Computed values

Boltzmann equation in PET-MAD, on a structure that the potential relaxed and DFT didn't, with Ca's mass set to 24.3 gives CaMgZnSbAs (P3m1) (temperature: 300, mass of: Ca, mass: 24.3) a mean phonon thermal conductivity at 300 K from ML-potential Boltzmann transport with mass substitution on one element of 3.43 W/(m K), a phonon thermal conductivity κ_ph in the best heat-conducting direction at 300 K with the mass of one atomic species altered (Boltzmann transport, machine learning interatomic potential) of 3.97 W/(m K), a Boltzmann-transport lattice thermal conductivity κ_l along the poorest-conducting direction at 300 K from a machine-learned force field after mass substitution on one element of 2.35 W/(m K), a lattice thermal conductivity anisotropy ratio κ_max/κ_min at 300 K (BTE, machine-learned potential, one element's mass changed) of 1.69, an average κ_L at 300 K without isotope scattering (MLIP, BTE, one element's mass altered) of 3.47 W/(m K) and an average fractional linewidth Γ/ω at T = 300 K from the ML-potential phonon BTE with a fictitious mass for one atomic species of 1.94 %.